compound	space group	case	theory	remark	result
rhombohedral sodium indate	R3̄m, no. 166	uniaxial [0001] strain of -0.5%	GGA-PBEsol	-	frequency of the lowest Γ-point optical mode (negative values denote imaginary frequencies) 149.1 1/cm; mean phonon thermal conductivity κ_ph at a temperature of 300 K 10.36 W/m-K; in-plane (⊥ c) lattice thermal conductivity at 300 K 13.08 W/m-K; orientation-averaged phonon thermal conductivity at 300 K for isotopically pure material 10.37 W/m-K
orthorhombic Ba₂CdP₂	Cmc2₁, no. 36	-	DD-RSH-CAM with spin-orbit coupling	-	calculated E_g 1.5 eV
rhombohedral cadmium(II) chloride	R3̄m, no. 166	pressure: 3 GPa	PET-MAD-S 1.6+D3(BJ) (machine-learned potential)	-	mean phonon thermal conductivity κ_ph at a temperature of 300 K 3.744 W/m-K; in-plane (⊥ c) lattice thermal conductivity at 300 K 4.326 W/m-K; lattice contribution to the c-axis thermal conductivity at 300 K 2.580 W/m-K; orientation-averaged phonon thermal conductivity at 300 K for isotopically pure material 3.786 W/m-K
rhombohedral HfSiC₂	R3m, no. 160	-	GGA-PBEsol	doubtful	ε_s 17